Formula & Space group & measured & Functional & Result \\
\hline
Ba₆Zn₆ZrS₁₄ & I4/mcm & - & r2SCAN+rVV10 & E_above_hull 0.0 meV/atom; energy of cohesion 4.44 eV per atom; theoretical density 4.47 g/cm³ \\
Ca₃Si₉B₃₆C & R3m & - & r2SCAN & E_above_hull 0.0 meV/atom; energy of cohesion 5.96 eV per atom; theoretical density 2.61 g/cm³ \\
CaSn₃Te₄ & I4/mmm & - & r2SCAN+rVV10 & E_above_hull 14 meV/atom; energy of cohesion 3.51 eV per atom; theoretical density 5.89 g/cm³; formation energy with SOC -0.668 eV per atom \\
CsAlP₂Se₆S & C2 & - & r2SCAN+rVV10 & E_above_hull 7 meV/atom; energy of cohesion 3.40 eV per atom; theoretical density 3.93 g/cm³ \\
SrMgPaN₃ & P2₁/m & - & r2SCAN & E_above_hull 69 meV/atom; energy of cohesion 5.43 eV per atom; theoretical density 6.33 g/cm³; formation energy with SOC -1.408 eV per atom \\
Th(SO₄)₂·9H₂O & P2₁/m & Th(SO4)2(H2O)9 (phase not stated): density 2.77 g/cm³ (monoclinic) & r2SCAN+rVV10 & E_above_hull 0.0 meV/atom; energy of cohesion 4.14 eV per atom; theoretical density 2.85 g/cm³; formation energy with SOC -1.431 eV per atom \\
CaZn2F6 & C2/m & - & r2SCAN & E_above_hull 37 meV/atom; energy of cohesion 4.25 eV per atom; theoretical density 3.88 g/cm³ \\
Sr₃Cu₂O₄Br₂ & I4/mmm & - & r2SCAN+rVV10 & E_above_hull 0.0 meV/atom; energy of cohesion 4.73 eV per atom; theoretical density 5.43 g/cm³ \\